First-principles data

| crystal | symmetry | system | measured | functional | E_f [eV/atom] |
|---|---|---|---|---|---|
| SnPo | P-3m1 | - | - | r2SCAN+rVV10 | -0.12 |
| low kalsilite (KAlSiO4) | - | - | formation enthalpy = -2114.5 kJ/mol (kalsilite, 298 K) | HSE06 | -2.90 |
| Cs3LuCl6 | I4/m | - | - | r2SCAN+rVV10 | -2.50 |
| Ti2PtAl | I4/mmm | - | - | PET-OMat-S (machine-learned potential) | -0.69 |
| titanium aluminium carbide 312 MAX phase | - | - | - | r2SCAN | -0.88 |
| potassium diiodoaurate(I) | P2_1/c | - | - | r2SCAN+rVV10 | -0.82 |
| NaBiAl2O6 | R3 | - | - | r2SCAN | -2.18 |
| calcium pernitride | C2/c | - | - | r2SCAN+rVV10 | -0.70 |
| Ba4CuO5 | P21/m | - | - | r2SCAN | -2.34 |
| Cs2CaSnPo4 | I-42m | - | - | r2SCAN+rVV10 | -0.93 |
| Li2Sr2Y3As3 | I4/mmm | non-spin-polarized | - | r2SCAN+rVV10 | -0.99 |
| Ra2RuH6 | Fm-3m | - | - | r2SCAN+rVV10 | -0.60 |
| Zr2Bi | I4/mmm | - | - | r2SCAN+rVV10 | -0.45 |
| yttrium oxide iodide | P4/nmm | - | - | vdW-DF3-opt2 | -2.89 |
| CuV3O7 | C2 | - | - | PBE | -2.06 |
| Ni8P | I4/mmm | - | - | PBE | -0.12 |
| HfSnO4 | P21212 | - | - | r2SCAN | -2.80 |
| K4HfTe3Cl2 | Cmcm | - | - | r2SCAN+rVV10 | -1.59 |
| C4N5S3Cl3 | P21/m | - | - | r2SCAN+D4 | 0.14 |
| BaC6 | P63/mmc | - | - | r2SCAN+rVV10 | -0.16 |
| Li4(I2)(TeO3)2 | P21/c | - | - | r2SCAN+rVV10 | -1.52 |
| Li2Be3SiN4 | P-3m1 | - | - | r2SCAN | -1.19 |
| Au4In3Sn3 | P3m1 | - | - | r2SCAN | -0.20 |
| TiHfCN | P3m1 | - | - | PBEsol | -1.23 |